Simulation summary

[HSE06] CeRuSiH [No. 129] (remark: other calculations of this phase find no net moment): net moment = 0.99 μB per formula unit
[r2SCAN+rVV10] ThNTe [P4/nmm]: magnetic moment = 0.00 μB/formula unit
[r2SCAN+rVV10] Sr₄Bi₂O [No. 107]: magnetic moment per formula unit = 0.00 μB
[PBE+U] MgCdCr3O8 [P63mc] (remark: another spin order may be lower): magnetic moment = 6.01 μB/formula unit
[r2SCAN+rVV10] Na₂SbBr₅ [No. 2]: total spin moment = 0.00 μB/formula unit
[PBEsol] stannite-type Cu₂MnSnS₄ (remark: other calculations of this phase find no net moment): magnetic moment = 4.79 μB per formula unit
[SCAN] Sr₂TiMnO₆ [No. 123] (remark: not the ground state): net magnetic moment = 3.00 μB/formula unit
[LDA] Ti₆CoCuRh₄ [No. 139] (remark: doubtful; another spin order may be lower): total spin moment = 0.71 μB/formula unit
[HSE06] GaGeO₃ [No. 162]: magnetic moment per formula unit = 0.00 μB
[r2SCAN] TlSbO₂ [No. 57]: total spin moment per formula unit = 0.00 μB
[r2SCAN+U] MnCl₂ [No. 164]: magnetic moment per formula unit = 2.50 μB
[r2SCAN] Mg2ZnS3 [Cc]: total spin moment per formula unit = 0.00 μB
[r2SCAN+rVV10] Co₂Ga₂Ge [No. 164]: magnetic moment per formula unit = 0.00 μB
[r2SCAN] Ni4AlSi [P21/m]: magnetic moment = 0.00 μB per formula unit
[PBEsol] Mn₂FeSi [No. 216] (remark: doubtful): magnetic moment = 2.03 μB per formula unit
[RPBE] inverse spinel CuFe₂O₄ [No. 74]: magnetic moment per formula unit = 0.99 μB
[r2SCAN] MgGaCl₃ [No. 62]: net magnetic moment per formula unit = 0.00 μB
[WC] Mn₂BiAs [No. 187]: net moment = 6.09 μB per formula unit
[r2SCAN+rVV10] AgInSe₂ [No. 166]: net moment = 0.00 μB/formula unit
[PBE] GdZnPO [No. 166] (remark: other calculations of this phase find no net moment): net magnetic moment = 7.00 μB/formula unit
[PBEsol] NdRu₂AsP [No. 107] (remark: another spin order may be lower): net magnetic moment per formula unit = 3.43 μB
[r2SCAN] In2Al5N4 [R3m]: net moment = 0.00 μB per formula unit
[r2SCAN] Hg₃Pb₄ [No. 8]: magnetic moment = 0.00 μB per formula unit
[r2SCAN+rVV10] K2Sr3Ti4O11F2 [I4/mmm]: total spin moment per formula unit = 0.00 μB
[r2SCAN+U] Mg30FeCrO32 [Pmmm]: magnetic moment = 0.00 μB/formula unit
[HSE06] NaSnP [No. 186]: magnetic moment per formula unit = 0.00 μB
[LDA] FeIr₂Rh [No. 139]: magnetic moment per formula unit = 2.77 μB
[r2SCAN+rVV10] Rb₃Ac₂PuTe₆ [No. 12]: total magnetic moment = 5.00 μB/formula unit
[r2SCAN] Sr₅Cr₅O₁₄ [No. 8]: magnetic moment per formula unit = 0.00 μB
[rev-vdW-DF2] Ge₂As [No. 166]: magnetic moment = 0.00 μB/formula unit
[r2SCAN] PdTlPb₆ [No. 8]: total magnetic moment = 0.00 μB per formula unit
[PBEsol+SOC] NpAlGa [No. 194] (remark: another spin order may be lower): magnetic moment per formula unit = 3.07 μB